Calculations on CsK2TiBr6 (P1) with r2SCAN+U+rVV10 yield an electron density-of-states effective mass of 8.9 m₀, a conduction-band effective DOS at 300 K of 6.7e+20 cm⁻³, an energy difference from the first conduction band to the next with the same spin of 0.03 eV, an energy distance to the bottom of the conduction band of opposite spin of 0.67 eV, a hole mass of 19 m₀ and a m*_DOS,h of 7.5 m₀.
Calculations on Ca1 Cl4 Zn1 (#88) with r2SCAN yield an electron density-of-states effective mass of 0.61 m₀, a conduction-band effective DOS at 300 K of 1.2e+19 cm⁻³, a gap to the next-higher conduction band of 1.03 eV, a hole mass of 4.0 m₀, a m*_DOS,h of 7.6 m₀ and an effective valence band density of states (300 K) of 5.3e+20 cm⁻³.
Calculations on F4 Na1 O1 V1 (#14) with r2SCAN yield an electron density-of-states effective mass of 45 m₀, a conduction-band effective DOS at 300 K of 7.5e+21 cm⁻³, a gap to the next-higher conduction band of 0.00 eV, a hole mass of 9.9 m₀, a m*_DOS,h of 8.9 m₀ and an effective valence band density of states (300 K) of 6.6e+20 cm⁻³.
With r2SCAN, we obtain for Ba4 F14 Zn3 (#189) an electron density-of-states effective mass of 0.59 m₀, a conduction-band effective DOS at 300 K of 1.1e+19 cm⁻³, a gap to the next-higher conduction band of 2.02 eV, a hole mass of 50 m₀, a m*_DOS,h of 31 m₀ and an effective valence band density of states (300 K) of 4.4e+21 cm⁻³.
With r2SCAN+rVV10, we obtain for SmTbGeCl2 (P3m1) an electron density-of-states effective mass of 0.95 m₀, a conduction-band effective DOS at 300 K of 2.3e+19 cm⁻³, a gap to the next-higher conduction band of 2.42 eV, a hole mass of 0.99 m₀, a m*_DOS,h of 2.3 m₀ and an effective valence band density of states (300 K) of 8.8e+19 cm⁻³.
Calculations on SrSn2S4 (Pnma) with r2SCAN+rVV10 yield an electron density-of-states effective mass of 1.9 m₀, a conduction-band effective DOS at 300 K of 6.4e+19 cm⁻³, a gap to the next-higher conduction band of 0.00 eV, a hole mass of 1.8 m₀, a m*_DOS,h of 2.8 m₀ and an effective valence band density of states (300 K) of 1.2e+20 cm⁻³.
With r2SCAN+U, we obtain for F3 Fe1 K1 (#65) an electron density-of-states effective mass of 1.1 m₀, a conduction-band effective DOS at 300 K of 3.1e+19 cm⁻³, an energy difference from the first conduction band to the next with the same spin of 0.18 eV, a m*_DOS,h of 29 m₀, an effective valence band density of states (300 K) of 4e+21 cm⁻³ and a separation of the two highest valence bands in the VBM spin channel of 1.89 eV.
With r2SCAN+rVV10, we obtain for Ag2 Rb2 S4 Si1 (#15) an electron density-of-states effective mass of 0.37 m₀, a conduction-band effective DOS at 300 K of 5.7e+18 cm⁻³, a gap to the next-higher conduction band of 0.55 eV, a hole mass of 4.0 m₀, a m*_DOS,h of 5.1 m₀ and an effective valence band density of states (300 K) of 2.9e+20 cm⁻³.
Calculations on F5 Rb2 Ti1 (#71) with r2SCAN+U yield an electron density-of-states effective mass of 16 m₀, a conduction-band effective DOS at 300 K of 1.6e+21 cm⁻³, an energy difference from the first conduction band to the next with the same spin of 0.10 eV, a m*_DOS,h of 31 m₀ and an effective valence band density of states (300 K) of 4.3e+21 cm⁻³.
With r2SCAN+rVV10, we obtain for KSnVTe4 (Pm) an electron density-of-states effective mass of 2.8 m₀, a conduction-band effective DOS at 300 K of 1.2e+20 cm⁻³, an energy difference from the first conduction band to the next with the same spin of 0.22 eV, a hole mass of 1.0 m₀, a m*_DOS,h of 3.5 m₀ and an effective valence band density of states (300 K) of 1.6e+20 cm⁻³.
With r2SCAN+rVV10, we obtain for Cu2 Te4 W1 (#111) an electron density-of-states effective mass of 1.7 m₀, a conduction-band effective DOS at 300 K of 5.5e+19 cm⁻³, a gap to the next-higher conduction band of 0.53 eV, a hole mass of 0.61 m₀, a m*_DOS,h of 1.0 m₀ and an effective valence band density of states (300 K) of 2.7e+19 cm⁻³.
Calculations on Be1 Cl6 Li4 (#9) with r2SCAN yield an electron density-of-states effective mass of 0.52 m₀, a conduction-band effective DOS at 300 K of 9.4e+18 cm⁻³, a gap to the next-higher conduction band of 0.81 eV, a hole mass of 2.8 m₀, a m*_DOS,h of 4.0 m₀ and an effective valence band density of states (300 K) of 2e+20 cm⁻³.
With r2SCAN+rVV10, we obtain for CsOH·3H2O (#14) an electron density-of-states effective mass of 0.46 m₀, a conduction-band effective DOS at 300 K of 7.9e+18 cm⁻³, a gap to the next-higher conduction band of 1.48 eV, a hole mass of 9.3 m₀, a m*_DOS,h of 11 m₀ and an effective valence band density of states (300 K) of 9.5e+20 cm⁻³.
Calculations on F1 O1 Ti1 (#92) with r2SCAN+U yield an electron density-of-states effective mass of 4.4 m₀, a conduction-band effective DOS at 300 K of 2.3e+20 cm⁻³, an energy difference from the first conduction band to the next with the same spin of 0.00 eV, an energy distance to the bottom of the conduction band of opposite spin of 0.66 eV, a hole mass of 16 m₀ and a m*_DOS,h of 24 m₀.
Calculations on LiAg2YBr6 (R-3) with r2SCAN+rVV10 yield an electron density-of-states effective mass of 0.42 m₀, a conduction-band effective DOS at 300 K of 6.8e+18 cm⁻³, a gap to the next-higher conduction band of 0.54 eV, a hole mass of 4.4 m₀, a m*_DOS,h of 14 m₀ and an effective valence band density of states (300 K) of 1.3e+21 cm⁻³.
With r2SCAN+U, we obtain for Co3 Cr4 O24 P6 (#2) an electron density-of-states effective mass of 6.5 m₀, a conduction-band effective DOS at 300 K of 4.1e+20 cm⁻³, an energy difference from the first conduction band to the next with the same spin of 0.00 eV, a hole mass of 7.2 m₀, a m*_DOS,h of 8.0 m₀ and an effective valence band density of states (300 K) of 5.6e+20 cm⁻³.